DFT results

In$_4$NiLa$_2$Ge$_2$ (space group I4/mmm, no. 139) was studied in vdW-DF2, where its conventional cell volume equals 489.5 Å³ and its number of formula units Z equals 2.

Sc$_4$ZnN$_3$ (space group P6$_3$/mmc, no. 194) was studied in r²SCAN, where its volume of the conventional unit cell equals 217.3 Å³ and its number of atoms in the cell equals 16.

Ag$_8$CuCo (space group Cmmm, no. 65) was studied in r2SCAN+rVV10 (remark: not the ground state), where its cell volume V (20 atoms) equals 318.3 Å³ and its volume per atom equals 15.92 Å³.

Li2GeTe3 (space group Imm2) was studied in GGA-PBEsol, where its cell volume (Z = 2) equals 353.6 Å³.

Cd$_2$LaBaGe$_2$ (space group P$\bar{3}$m1, no. 164) was studied in r²SCAN, where its unit-cell volume (Z = 1) equals 169.0 Å³.

Within PBE+D3(BJ), BiSb3Se3Te3 (space group Pm) is found to have a unit cell volume (10 atoms) of 292.9 Å³ and a volume per atom of 29.29 Å³.

K2Eu2BiSb (space group P4mm) was studied in r2SCAN+rVV10, where its unit cell volume (Z = 1) equals 250.6 Å³ and its volume per atom equals 41.76 Å³.

In$_2$Cu$_2$PbMg$_2$ (space group C2/m, no. 12) was studied in GGA-PBEsol, where its volume of the unit cell equals 563.9 Å³ and its number of formula units Z equals 4.

rhombohedral TiBaO$_3$ was studied in GGA-PBE, where its conventional cell volume (hexagonal axes, 15 atoms) equals 202.1 Å³.

MoWNbC$_3$ (space group Cm, no. 8) was studied in r2SCAN+SOC, where its unit cell volume (12 atoms) equals 129.1 Å³ and its volume per atom equals 10.76 Å³.

Cu4SbCo3O8 (space group R-3m) was studied in PBE+U, where its unit cell volume (hexagonal axes) equals 584.2 Å³ and its number of formula units Z equals 3.

Within PET-OMAD-S (machine-learned potential), NbZr$_3$C$_2$N$_2$ (space group P$\bar{6}$m2, no. 187) is found to have a conventional cell volume of 94.04 Å³ and a number of atoms in the cell of 8.

Mn$_2$CsP$_2$ (space group I4/mmm, no. 139) was studied in GGA-PBEsol, where its volume of the conventional unit cell equals 204.5 Å³ and its number of atoms in the cell equals 10.

Within MACE-MPA-0 (machine-learned potential), Al2HgSn (space group Cm) (remark: doubtful) is found to have a unit cell volume of 176.0 Å³ and a number of atoms in the cell of 8.

Within GGA-PBE, MgCdGe2O4 (space group Pm) is found to have a volume of the unit cell of 144.7 Å³ and a number of formula units Z of 1.

Within r2SCAN+SOC, W2Mo2Si7Ge (space group I4mm) is found to have a unit cell volume of 326.1 Å³ and a number of atoms in the cell of 24.

SnGe$_{11}$Si$_2$ (space group R3m, no. 160) was studied in GGA-PBEsol, where its conventional cell volume (hexagonal axes) equals 972.1 Å³ and its number of atoms in the cell equals 42.

BeMn3Te4 (space group P-4m2) was studied in r²SCAN (remark: not the ground state), where its conventional cell volume (8 atoms) equals 238.0 Å³.

In$_3$AsSb$_2$ (space group Pmm2, no. 25) was studied in r²SCAN, where its unit cell volume equals 395.0 Å³ and its number of formula units Z equals 2.

Mg2Fe3In (space group R-3m) was studied in GGA-PBEsol, where its volume of the unit cell (hexagonal axes, Z = 3) equals 279.8 Å³ and its volume per atom equals 15.55 Å³.

Within optPBE-vdW, Cs$_3$Fr$_2$HBr$_4$ (space group Cm, no. 8) is found to have a volume of the conventional unit cell (Z = 2) of 948.7 Å³.

ThK$_5$F$_9$ (space group Cmc2$_1$, no. 36) was studied in r2SCAN+rVV10, where its conventional cell volume (Z = 4) equals 1028 Å³.

Within SevenNet-0 (machine-learned potential), Au$_4$ScCa$_3$ (space group P4/mmm, no. 123) is found to have a volume of the conventional unit cell of 185.7 Å³, a number of atoms in the cell of 8 and a volume per atom of 23.22 Å³.

Within r2SCAN+rVV10, Pb$_2$CaSrTeS$_3$ (space group Pm, no. 6) is found to have a unit cell volume of 224.9 Å³ and a number of formula units Z of 1.